First-principles data

Task: estimate the PBE result for ZrFe₆Ge₆ [#191].
Answer: volume of the unit cell 179.9 Å³ and number of atoms in the cell 13

Task: estimate the SevenNet-0 (machine-learned potential) result for Ca₂PbF₆ [#164].
Answer: volume of the unit cell (Z = 1) 136.6 Å³

Task: estimate the PBEsol result for Ta₄GaGeC₂ [#187].
Answer: volume of the unit cell 112.1 Å³ and number of formula units Z 1

Task: estimate the PBEsol result for CsCl-type IrGa.
Answer: volume of the unit cell (Z = 1) 27.58 Å³

Q: What does r2SCAN+D3(BJ) give for Fr₄ZnSb₂ [#166]?
A: The volume of the unit cell (hexagonal axes, Z = 3) is 1140 Å³.

Task: estimate the SCAN result for Sn₄Ge₃C [#215] (remark: doubtful).
Answer: volume of the unit cell (Z = 1) 202.0 Å³

Q: What does PET-MAD-S 1.6 (machine-learned potential) give for HfTiN [Pmn21]?
A: The volume of the unit cell is 82.55 Å³ and the number of atoms in the cell is 6.

Q: What does PBEsol give for AgCuCl₆ [#149]?
A: The volume of the unit cell is 163.2 Å³, the number of formula units Z is 1 and the volume per atom is 20.41 Å³.

Task: estimate the PBE result for GeSi₅ [#119].
Answer: volume of the unit cell (12 atoms) 250.9 Å³ and volume per atom 20.91 Å³

Task: estimate the PBE result for ZrPt₄ [#83].
Answer: volume of the unit cell (20 atoms) 328.2 Å³ and volume per atom 16.41 Å³

Task: estimate the r2SCAN result for Y₄CN [#12].
Answer: volume of the unit cell (Z = 2) 263.4 Å³

Task: estimate the r2SCAN result for AcNbO₄ [#88].
Answer: volume of the unit cell (Z = 4) 367.4 Å³

Q: What does HSE06 give for La8Sc7RhO24 [P-1]?
A: The volume of the unit cell is 524.4 Å³ and the number of formula units Z is 1.

Q: What does MACE-MPA-0 (machine-learned potential) give for K₂MgZrO₄ [#216]?
A: The volume of the unit cell is 733.5 Å³ and the number of formula units Z is 4.

Q: What does r2SCAN give for Y₂AlVO₆ [#14]?
A: The volume of the unit cell (Z = 2) is 214.4 Å³.

Q: What does r2SCAN+D4 give for In3GaNSb3 [R3m]?
A: The volume of the unit cell (hexagonal axes, 24 atoms) is 672.3 Å³.

Q: What does r2SCAN+SOC give for Hg₆SeS₂Te₃ [#157]?
A: The volume of the unit cell is 371.2 Å³ and the number of atoms in the cell is 12.

Q: What does PBE give for CuAu-ordered InGaP₂?
A: The volume of the unit cell is 94.88 Å³, the number of formula units Z is 1 and the volume per atom is 23.72 Å³.

Q: What does r2SCAN give for LiFeSe₂ [#122]?
A: The volume of the unit cell is 368.8 Å³ and the number of formula units Z is 4.

Task: estimate the r2SCAN result for Pr₃RuO₇ [#38].
Answer: volume of the unit cell 629.6 Å³ and number of atoms in the cell 44

Task: estimate the PBEsol result for zincblende CuCl.
Answer: volume of the unit cell (8 atoms) 149.4 Å³ and volume per atom 18.67 Å³

Q: What does r2SCAN give for LiAgPbMnCl₆ [#146]?
A: The volume of the unit cell (hexagonal axes) is 751.8 Å³ and the number of atoms in the cell is 30.

Q: What does r2SCAN give for Sr₂La₂NaLiS₂Se₄ [#38]?
A: The volume of the unit cell is 645.5 Å³ and the number of atoms in the cell is 24.

Task: estimate the r2SCAN+rVV10 result for Ca₃GaP₃ [#62].
Answer: volume of the unit cell 629.2 Å³ and number of atoms in the cell 28